At the DFT (PBEsol) level, ScTaC₂ in R3̄m shows a cell volume V (hexagonal axes) of 137.6 Å³, a number of atoms in the cell of 12 and a volume per atom of 11.47 Å³.
At the PET-MAD-S 1.6+D3(BJ) (machine-learned potential) level, BiSbSeSTe in P2/m shows a unit cell volume of 288.5 Å³, a number of formula units Z of 2 and a volume per atom of 28.85 Å³.
According to DFT (PBE), CsInCl2 in Cmcm has a unit cell volume (16 atoms) of 606.4 Å³.
According to DFT (r2SCAN), Ta3MoW2B6 in C2 has a unit cell volume of 258.1 Å³ and a number of atoms in the cell of 24.
At the rev-vdW-DF2 level, (SCl₃)(ICl₄) in P2₁/c shows a volume of the conventional unit cell of 994.7 Å³ and a number of atoms in the cell of 36.
According to GAM, CaCu3Si4O12 in Im-3 has a conventional cell volume of 348.5 Å³ and a number of formula units Z of 2.
According to hybrid DFT (HSE06), InAlAs2 in P3m1 has a cell volume of 102.0 Å³ and a number of atoms in the cell of 4.
At the r2SCAN+SOC level, Ru₃Zn₂Ge in P2/m shows a conventional cell volume (Z = 1) of 80.65 Å³.
According to r2SCAN+U, BaMo₂O₂(P₂O₇)₂ in P2₁/c has a conventional cell volume (Z = 2) of 610.9 Å³ and a volume per atom of 13.28 Å³.
At the DFT (r2SCAN) level, PbGeCO in P3m1 shows a unit cell volume of 66.01 Å³ and a number of atoms in the cell of 4.
At the DFT (r2SCAN) level, ThCuPO in P4/nmm shows a cell volume V of 125.8 Å³, a number of atoms in the cell of 8 and a volume per atom of 15.73 Å³.
At the DFT (r2SCAN) level, BaLa₂O₄ in Fd3̄m shows a unit cell volume of 1154 Å³, a number of atoms in the cell of 56 and a volume per atom of 20.61 Å³.